With r2SCAN with HSE06 band edges, we obtain for F vacancy in Sb3O4F (P21/c) (in the growth that favours it most) an E_form (EF at midgap) of 0.71 eV.
With DFT (r2SCAN), we obtain for KNa2P3O6N3H3·2H2O (P-1) a conduction-band density-of-states effective mass of 0.52 m_e, a Nc at 300 K of 9.5e+18 per cm³, a gap to the next-higher conduction band of 1.37 eV, a mdh* of 21 m_e, a NV (300 K) of 2.4e+21 per cm³ and an E(VB) − E(VB−1) of 0.00 eV.
Calculations on monolayer LaOI stacked on monolayer MoSi2N4 with r2SCAN+rVV10 yield an Eb of 14.1 meV/Å^2, an interlayer distance of 3.55 angstrom and an interface dipole Δ of 0.0479 eV.
Calculations on a SiO2(101) (P4_12_12)/rhombohedral Ga2O3(0001) junction with r2SCAN+rVV10 yield an interface separation energy of 2.16 J/m^2, a shortest nearest-neighbour distance across the interface of 1.62 angstrom and an interface dipole Δ of 4.04 eV.
Calculations on ordered Hf0.8Ti0.2C (I4/m) with DFT (r2SCAN) yield an interband part of Im ε(ω) at a photon energy of 3 eV of 12 and an interband part of Im ε(ω) at a photon energy of 5 eV of 8.4.
Calculations on TaNb7Mn16Sn8 (F-43m) with r2SCAN+DMFT at 600 K with a fixed double counting, paramagnetic yield a DMFT gap in the paramagnetic phase of 0.0 eV, a largest unscreened (instantaneous) local moment along one axis within DMFT of 2.53 Bohr magnetons and a largest long-time local moment (z component, paramagnetic DMFT) of 1.64 Bohr magnetons.
Calculations on CSe2 (Pnma) (4 GPa) with HSE06+D3 yield a computed minimum direct energy gap of 2.195 eV.
Calculations on SrMgInAl2 (Imm2) with DFT (r2SCAN) yield an EFG tensor eigenvalue Vzz for Sr of 2.32 ×10²¹ V/m², a (Vxx − Vyy)/Vzz at the Sr site of 0.03, a magnitude of e²qQ/h at the Sr site of 17.1 MHz, a highest ν_NQR(Sr) of 2.85 MHz, an EFG tensor eigenvalue Vzz for Mg of -1.08 ×10²¹ V/m² and a (Vxx − Vyy)/Vzz at the Mg site of 0.40.